DFT results

r2SCAN meta-GGA predicts that the hafnium gallium germanide HfGa2Ge (I4/mmm, No. 139) has a N(E_F) including spin-orbit coupling of 0.58 per eV per atom.
r2SCAN meta-GGA gives La2MnIr3As4 (P-4m2) a N(E_F) including spin-orbit coupling of 0.38 per eV per atom.
r2SCAN+rVV10 gives Tl5Pb3Cl12 (P-62m) a N(E_F) including spin-orbit coupling of 0.51 per eV per atom.
r2SCAN meta-GGA predicts that intermetallic YbBe13 (Fm-3c, No. 226) has a N(E_F) including spin-orbit coupling of 0.32 per eV per atom.
r2SCAN meta-GGA gives intermetallic HfZrFeNi (F-43m, No. 216) a N(E_F) including spin-orbit coupling of 0.96 per eV per atom and a cohesive energy E_c including the spin-orbit interaction of 5.41 eV atom⁻¹.
r2SCAN meta-GGA predicts that intermetallic TiPdCuSn (F-43m, No. 216) has a N(E_F) including spin-orbit coupling of 0.48 per eV per atom.
r2SCAN meta-GGA gives intermetallic NiIn3Sn (C2/m, No. 12) a N(E_F) including spin-orbit coupling of 0.44 per eV per atom.
r2SCAN meta-GGA gives intermetallic Pd15CuBi4 (P4/mmm, No. 123) a N(E_F) including spin-orbit coupling of 0.39 per eV per atom.
r2SCAN meta-GGA gives intermetallic YScAu4Zn2 (R-3m, No. 166) a N(E_F) including spin-orbit coupling of 0.42 per eV per atom.
r2SCAN meta-GGA gives intermetallic HfTaIr6 (P4/mmm, No. 123) a N(E_F) including spin-orbit coupling of 0.47 per eV per atom and a cohesive energy E_c including the spin-orbit interaction of 7.29 eV atom⁻¹.
r2SCAN meta-GGA gives the silver palladium tin sulfide AgPdSnS4 (Imma, No. 74) a N(E_F) including spin-orbit coupling of 0.26 per eV per atom.
r2SCAN meta-GGA predicts that V2NiPt3 (Cmmm) has a N(E_F) including spin-orbit coupling of 0.95 per eV per atom and a cohesive energy E_c including the spin-orbit interaction of 5.37 eV atom⁻¹.